MgRhZn (space group No. 107) was studied in DFT (PBEsol), where its cell volume V equals 88.51 Å³, its number of atoms in the cell equals 6 and its volume per atom equals 14.75 Å³.

Within DFT (PBEsol), NbNiCuAl (space group No. 216) is found to have a cell volume V of 213.9 Å³ and a number of formula units Z of 4.

Within r2SCAN meta-GGA, LuSe2 (space group No. 12) is found to have a cell volume V (12 atoms) of 302.3 Å³.

Within r2SCAN meta-GGA, Sn6SeTe5 (space group No. 12) is found to have a cell volume V of 755.8 Å³ and a number of atoms in the cell of 24.

Within HSEsol, AgCd2InSe4 (space group No. 121) is found to have a cell volume V (Z = 2) of 440.5 Å³ and a volume per atom of 27.53 Å³.

ordered CuI0.75Br0.25 (space group No. 215) was studied in PET-OMAD-S (machine-learned potential), where its cell volume V (8 atoms) equals 201.9 Å³.

Within r2SCAN meta-GGA, CaMgW4O10 (space group No. 38) is found to have a cell volume V (Z = 2) of 399.2 Å³.

Sb2O3 (space group No. 160) was studied in r2SCAN+D4, where its cell volume V (hexagonal axes, 15 atoms) equals 327.6 Å³ and its volume per atom equals 21.84 Å³.

Within SevenNet-0 (machine-learned potential), WZr3Si2Ge2 (space group No. 6) is found to have a cell volume V of 139.4 Å³ and a number of atoms in the cell of 8.

Within PET-OMat-S (machine-learned potential), Y3TiCo8 (space group No. 160) is found to have a cell volume V (hexagonal axes) of 521.4 Å³ and a number of atoms in the cell of 36.

Ca3PN (space group Pnma) was studied in r2SCAN+rVV10, where its cell volume V (20 atoms) equals 413.0 Å³.

Within PET-MAD-S 1.6 (machine-learned potential), HgTl2F2 (space group No. 139) is found to have a cell volume V (10 atoms) of 250.6 Å³.

Nb4SiC2P (space group P-6m2) was studied in AM05, where its cell volume V (8 atoms) equals 108.4 Å³.

Within r2SCAN meta-GGA, W2Si (space group No. 162) is found to have a cell volume V (9 atoms) of 159.3 Å³.

Ni8Ir (space group No. 139) was studied in r2SCAN meta-GGA, where its cell volume V equals 198.7 Å³ and its number of formula units Z equals 2.

RuNiGe2 (space group P21/m) was studied in PET-MAD-S 1.6 (machine-learned potential), where its cell volume V (8 atoms) equals 112.5 Å³.

Within SevenNet-l3i5 (machine-learned potential), PdRu3Ge2Si2 (space group Pm) is found to have a cell volume V of 118.2 Å³ and a number of atoms in the cell of 8.

B2 RuGa was studied in r2SCAN meta-GGA, where its cell volume V (Z = 1) equals 26.99 Å³ and its volume per atom equals 13.49 Å³.

Within r2SCAN meta-GGA, Ti5Mn7 (space group No. 164) is found to have a cell volume V (12 atoms) of 172.1 Å³ and a volume per atom of 14.34 Å³.

WSSe (space group No. 160) was studied in GFN1-xTB (tight binding), where its cell volume V (hexagonal axes, 9 atoms) equals 157.8 Å³.

Within r2SCAN+rVV10, (BF3)(PF3) (space group No. 4) is found to have a cell volume V of 1146 Å³ and a number of formula units Z of 10.

Within r2SCAN+rVV10, Na4CuSc2In3ZrS12 (space group No. 10) is found to have a cell volume V (46 atoms) of 937.5 Å³.

Within r2SCAN meta-GGA, ScCu4In (space group No. 216) is found to have a cell volume V (24 atoms) of 345.1 Å³.

BaLa2Ga2As4 (space group P21/c) was studied in r2SCAN meta-GGA, where its cell volume V (36 atoms) equals 1003 Å³.

Within DFT (PBEsol), WMoS3O (space group Imm2) is found to have a cell volume V of 389.1 Å³ and a number of formula units Z of 4.

Within HSEsol, Au2GaAl2 (space group No. 36) is found to have a cell volume V of 345.8 Å³ and a number of atoms in the cell of 20.

Within DFT (PBEsol), TiWO5 (space group No. 26) is found to have a cell volume V (14 atoms) of 223.5 Å³.

Within MACE-MPA-0 (machine-learned potential), TiIrO4 (space group No. 65) is found to have a cell volume V (12 atoms) of 133.1 Å³.

TiRu2Al3 (space group No. 6) was studied in r2SCAN+SOC, where its cell volume V (Z = 1) equals 88.04 Å³.

AcAuUO6 (space group I-4) was studied in r2SCAN+rVV10, where its cell volume V (18 atoms) equals 295.6 Å³.

GeSiC2 (space group P-6m2) was studied in GFN1-xTB (tight binding) (remark: doubtful: it relaxed to a cell whose proportions differ from the given one's by over 8%), where its cell volume V (4 atoms) equals 71.70 Å³ and its volume per atom equals 17.92 Å³.

Within r2SCAN meta-GGA, LuCu5 (space group F-43m) is found to have a cell volume V (24 atoms) of 329.2 Å³.